Computed values

Within rev-vdW-DF2, TaNb₂Si₂ [P4/mbm] (remark: doubtful: it includes the strain energy of another functional's geometry) is found to have a formation enthalpy of -0.62 eV/atom.
MgV₂O₂F₈ [C2/m] was studied in r2SCAN+D3(BJ), where its formation enthalpy equals -3.10 eV/atom.
CrIBr₂ [C2] (ferromagnetic configuration) was studied in rVV10, where its formation enthalpy equals -0.97 eV/atom. When CrIBr2 (phase not stated) is measured, the formation enthalpy is -79 kcal/mol (298 K).
Within r2SCAN meta-GGA, Hf₂NbMn [P4/mmm] is found to have a formation enthalpy of 0.04 eV/atom.
Cs₂Sr₂NpO₆ [C2/m] was studied in r2SCAN meta-GGA, where its formation enthalpy equals -2.79 eV/atom.
VCo₂Zn [Fm-3m] was studied in vdW-DF-cx, where its formation enthalpy equals -0.18 eV/atom.
In8Sn3 [C2/m] was studied in PET-OMAD-S (machine-learned potential), where its formation enthalpy equals 0.00 eV/atom.
MnBi₂FeO₆ [R-3] was studied in r2SCAN meta-GGA, where its formation enthalpy equals -1.55 eV/atom.
Rb₂LiGdBr₆ [Fm-3m] was studied in r2SCAN+rVV10, where its formation enthalpy equals -2.02 eV/atom.
CaMnI₄ [C2/m] was studied in r2SCAN+U+rVV10, where its formation enthalpy equals -1.33 eV/atom.
Ba₂GeNAs [P2₁/m] was studied in r2SCAN+SOC (remark: doubtful: it includes the strain energy of another functional's geometry), where its formation enthalpy equals -0.89 eV/atom.
Ag₆InGa₂ [P-1] was studied in r2SCAN meta-GGA, where its formation enthalpy equals 0.01 eV/atom.